DFT results

compound & symmetry & system & expt. & functional & remark & result \\
\hline
K$_3$TaO$_4$ & Fmm2 & - & - & DFT (r2SCAN) & - & K 3p PDOS per atom integrated over occupied states 6.0; occupied K 3p band center relative to the valence band maximum -11.67 eV; Ta 5d PDOS per atom integrated over occupied states 2.6; occupied Ta 5d band center relative to the valence band maximum -2.13 eV; O 2p PDOS per atom integrated over occupied states 5.0; occupied O 2p band center relative to the valence band maximum -1.09 eV \\
C$_8$H$_4$FN$_3$O$_3$ & P$\bar{1}$ & - & - & r2SCAN+rVV10 & - & splitting of the top two valence bands 0.49 eV \\
GeAsSe & Pnna & at 300 K & - & r2SCAN+rVV10 & - & size of cubic forces relative to harmonic forces in per cent for classical thermal motion 15; Γ$_{4ph}$ as a percentage of Γ$_{total}$ for heat-carrying phonons 10; Wigner coherence term as a percentage of total κ$_L$ 3 \\
Nb2B3 & Cmcm & - & - & DFT (r2SCAN) & - & CIELAB lightness L* 78; a* 0.00; yellowness (b*) 3; chroma (C*$_{ab}$) 3 \\
delta-MoN & P6$_3$mc & - & MoN (phase not stated): formation enthalpy -70 kJ/mol & HSE06+D3 & - & heat of formation -0.50 eV per atom \\
PbTiO$_3$ & P2$_1$/m & -1.5% biaxial strain in the (100) plane & unstrained PbTiO3 (P4mm): electronic permittivity 7 (300 K); unstrained PbTiO3 (tetragonal, P4mm): refractive index 2.75 (at 589 nm) & DFT (r2SCAN) & - & lowest optical phonon frequency at Γ (imaginary shown as negative) 48.34 1/cm; mean electronic dielectric constant ε$_∞$ 5.109; isotropically averaged refractive index n(λ → ∞) 2.260 \\
La$_3$ONS$_2$ & C2/m & - & - & r2SCAN with HSE06 band edges & - & p-type pinning level above the valence band edge 1.80 eV; n-type doping limit below the CBM 0.20 eV \\
hexagonal Cr$_2$AlC(0001)/rhombohedral La$_4$Ti$_3$O$_{12}$(0001) interface & - & - & - & r2SCAN+rVV10 & - & minimum distance across the interface d$_{min}$ 2.02 angstrom; interface dipole Δ 2.57 eV \\
La3ScS6 & Pnnm & - & - & DFT (r2SCAN) & - & energy above the ground-state hull 2 meV/atom; atomization energy per atom 5.81 eV per atom; mass density 4.58 g/cm3 \\
CrSi2-type NbGe$_2$ & - & neutral antisite niobium on the germanium sublattice, 27-atom cell, Ge-rich & - & DFT (r2SCAN) & - & E$_f$ 2.20 eV \\
NiSO4 & Cmcm & - & - & PBE+U & - & theoretical band gap E$_g$ 3.46 eV \\
HgInAsSe & R3m & - & - & HLE16 & doubtful: so small a gap may close between the k-points & energy at which optical absorption first reaches 10 per micrometre 1.694 eV; reflectivity at 589 nm 31.14 %; refractive index n (λ = 589 nm) 3.340; k (589 nm) 0.752; refractive index n (λ = 193 nm) 1.390; k (193 nm) 1.410 \\
K3TlF4 & I4/mmm & - & - & hybrid DFT (HSE06) & - & theoretical minimum direct band gap 5.38 eV; theoretical fundamental gap including spin–orbit effects 4.67 eV; theoretical lowest direct bandgap including spin-orbit interaction 4.67 eV \\
LuFe2ScO6 & P3 & - & - & DFT (r2SCAN) & - & bulk elastic modulus 182 GPa \\
orthorhombic GdScO$_3$ & - & - & - & DFT (r2SCAN) & - & mean Gd on-site force constant 210 N/m; mean Sc on-site force constant 272 N/m; mean O on-site force constant 169 N/m \\
SiAlCaO$_x$ glass (Si:Al:Ca = 58:33:9) & - & - & - & r2SCAN+rVV10 & a learned potential made the glass & ρ 2.53 g/cm3 \\
ReFe$_{15}$P$_{64}$ & C2 & - & - & DFT (r2SCAN) & - & theoretical band gap E$_g$ 0.20 eV \\
PbGe$_2$ & P$\bar{3}$m1 & on the lattice of SnGe2 & - & DFT (r2SCAN) & - & mean distance to the closest neighbouring atom 2.485 angstrom; mean distance d$_{avg}$ of the 4 nearest atoms from the Pb site 2.699 angstrom \\
Fe$_2$P$_2$O$_7$ & P2$_1$/c & - & - & r2SCAN+U & - & VB1–VB2 splitting in the spin channel of the VBM 0.00 eV \\
Al$_2$(CN$_2$)$_3$ & R$\bar{3}$c & - & - & Boltzmann equation in r2SCAN & - & relative coherence contribution to the lattice thermal conductivity at 300 K (BTE, r2SCAN) 4.76 %; r2SCAN Boltzmann-transport lattice thermal conductivity anisotropy (highest/lowest direction) at 300 K 1.50; r2SCAN phonon thermal conductivity κ$_{ph}$ in the direction of poorest heat conduction at 300 K 12.6 W m-1 K-1; r2SCAN Boltzmann-equation mean phonon linewidth relative to frequency at 300 K 1.11 %; Tr(κ$_L$)/3 at 300 K from DFT (r2SCAN) and the Boltzmann transport equation 14.68 W m-1 K-1 \\
Ca2Au3Al5 & Cmc21 & - & - & DFT (r2SCAN) & - & total DOS at the Fermi energy calculated with SOC 0.35 per eV per atom \\
LiSi$_2$B & P4$_2$/nmc & (201) facet & - & DFT (PBEsol) & - & γ$_{surf}$ 1.60 J/m^2 \\
CaMn$_2$SnO$_6$ & R3 & - & - & r2SCAN+U and HSE06 & signs depend on the cell's orientation & piezoelectric stress constant (e$_{11}$) -0.09 C/m²; piezoelectric stress constant (e$_{14}$) -0.23 C/m²; piezoelectric stress constant (e$_{15}$) 0.29 C/m²; piezoelectric stress constant (e$_{22}$) -0.10 C/m²; piezoelectric stress constant (e$_{31}$) 0.24 C/m²; piezoelectric stress constant (e$_{33}$) 1.19 C/m² \\
La$_3$In$_2$Al & P$\bar{3}$m1 & - & - & DFT (r2SCAN) & - & PDOS(E$_F$) of lanthanum 5d orbitals per eV per atom of La 0.44; PDOS(E$_F$) of lanthanum 4f orbitals per eV per atom of La 0.050; PDOS(E$_F$) of indium 5s orbitals per eV per atom of In 0.033; PDOS(E$_F$) of indium 5p orbitals per eV per atom of In 0.15; PDOS(E$_F$) of aluminum 3p orbitals per eV per atom of Al 0.18 \\